Simulation summary

Crystal, Space group, System, Theory, Remark, Result
MnFePt2Ni4, P-4m2, 1 + 1 superlattice, DFT-r2SCAN, -, density 12.25 g/cm³; mean distance to the nearest neighbour 2.577 Å; lattice constant a 3.686 Å; lattice constant c 7.342 Å; mean distance from Fe to its 12 nearest neighbours 2.582 Å; mean distance from Mn to its 12 nearest neighbours 2.624 Å
Sr₂CoMnO₆, I4/mmm, -, r2SCAN+U, -, magnetisation 0.72 T; spin polarisation at Fermi level -40 %
Rb₂Zn₃Se₄, Ibam, -, r2SCAN+rVV10, -, hole mass (along a) 1.6 m_e; hole mass (along c) 1.7 m_e; hole mass (along b) 1.8 m_e
CuGa₂AsS₂, I4̄m2, -, PBEsol+D3(BJ), -, volume 19 Å³/atom
Zr₃Al, Pm3̄m, -, DFT-r2SCAN, -, bulk modulus 102 GPa
HfNiPd, Amm2, -, DFT-r2SCAN, -, states at the Fermi level per eV per atom of its element (Hf 5d) 0.61; states at the Fermi level per eV per atom of its element (Ni 3d) 0.28; states at the Fermi level per eV per atom of its element (Pd 4d) 0.13
NiWSiO₆, Cc, -, r2SCAN+U, -, density 6.16 g/cm³; energy above competing phases 85 meV/atom
LiCu₂Ge, Fm3̄m, -, DFT-r2SCAN, -, width of the clear window above the lowest plasmon 0.09 eV; width of the hyperbolic range of photon energy 0.00 eV; chroma C* 52; lightness L* 59; redness a* 49; yellowness b* -17
MoTa₂V₃C₃, P3m1, -, DFT-PBEsol, -, volume 12 Å³/atom
FeNiPdPt, I-4m2, -, DFT-r2SCAN, -, field gradient Vzz (Fe) -2.59 ×10²¹ V/m²; field gradient's asymmetry (Fe) 0.00; field gradient Vzz (Ni) 1.49 ×10²¹ V/m²; field gradient's asymmetry (Ni) 0.00; quadrupole coupling size (Ni) 5.83 MHz; highest NQR line (Ni) 2.91 MHz
HgNb2O6, Pbcn, -, DFT-HSE06, -, bulk modulus in HSE06 60 GPa; shear modulus in HSE06 31 GPa; Young's modulus in HSE06 80 GPa
Hg₃TeS₂, Cc, -, r2SCAN+rVV10, -, nearest neighbours (Hg–S) 2.53 Å; nearest neighbours (Hg–Te) 2.79 Å
Cs₃Sc₂PuTe₆, C2/m, -, r2SCAN+rVV10, -, field gradient Vzz (Sc) -0.093 ×10²¹ V/m²; field gradient's asymmetry (Sc) 0.96; quadrupole coupling size (Sc) 0.497 MHz; highest NQR line (Sc) 0.096 MHz
Ti₂Co₆C, Fm3̄m, -, DFT-r2SCAN, -, interband ε2 (0.5 eV) 32; interband ε2 (0.75 eV) 25; interband ε2 (1 eV) 34; interband ε2 (1.25 eV) 36; interband ε2 (1.5 eV) 38; interband ε2 (2 eV) 46
LaNiBN, P4/nmm, dilute solid solution of titanium, DFT-r2SCAN, it replaces Ni, heat of solution at saturation 2.40 eV; change of volume 10.7 Å³ per solute atom
SrCuAtO₆, P312, -, DFT-HSE06, -, calculated least direct gap 2.81 eV; calculated band gap with spin-orbit coupling 2.75 eV
CaNi₂Al₉, P6/mmm, -, DFT-r2SCAN, -, calculated band gap 0.0 eV
thorium oxide selenide, P4/nmm, -, DFT-r2SCAN, -, lattice thermal conductivity along a at 300 K by the Boltzmann equation in r2SCAN 8.67 W/(m K); lattice thermal conductivity along b at 300 K by the Boltzmann equation in r2SCAN 8.67 W/(m K); lattice thermal conductivity along c at 300 K by the Boltzmann equation in r2SCAN 4.15 W/(m K); free path beyond which half of the heat is carried at 300 K by the Boltzmann equation in r2SCAN 19.0 nm; mean lattice thermal conductivity with one isotope of each element at 300 K by the Boltzmann equation in r2SCAN 7.35 W/(m K); share of the heat-carrying phonons' scattering that is by four-phonon collisions at 300 K by the Boltzmann equation in r2SCAN 5.2 %
YMg2In, P4/mmm, -, DFT-r2SCAN, -, mean Bader basin volume (Y) 19.5 Å³; mean Bader basin volume (Mg) 16.2 Å³; mean Bader basin volume (In) 45.5 Å³
In₂Ga₂BAs₅, R3m, -3% biaxial strain in the (0001) plane, DFT-PBEsol, -, volume 22 Å³/atom
MgTi₂O₂(PO₄)₂, P2₁/c, "Cl on the O site (Cl(O)), site 4e at 0.23 0.16 1.0", r2SCAN with HSE06 band edges, further charges may be stable, unpaired electrons (charge +1) 0.00; unpaired electrons (charge 0) 1
Cr2SnTeO8, Cmmm, "(100) surface, ending in 2 O over Cr2SnTeO4", r2SCAN+U, -, empty surface states below conduction bottom 0.42 eV; tensile surface stress averaged over directions -0.1 N/m
VSb₂O₅, Pnma, at 600 K, r2SCAN+U, -, median free path (heat carriers) 5.1 nm; median speed (heat carriers) 2.0 km/s; median lifetime (heat carriers) 2.9 ps
La₃YTi₄O₁₄, R3̄m, -, DFT-r2SCAN, -, energy above hull 50 meV/atom; cohesive energy 6.98 eV/atom; density 5.53 g/cm³